Simulation summary

Ca6CuAu2Bi3 (space group Immm); PET-OMat-S (machine-learned potential); bulk modulus 38 GPa